DFT results

rhombohedral NiLa2GeO6 (R-3) by DFT-r2SCAN => bulk modulus B 178 GPa
hexagonal Zn6AuPd2 (P-62m) by DFT-r2SCAN => bulk modulus B 124 GPa
monoclinic Sc6SbAs5 (C2/m) by DFT-r2SCAN => bulk modulus B 87 GPa
monoclinic W2InCuO8 (C2/c) by DFT-r2SCAN => bulk modulus B 137 GPa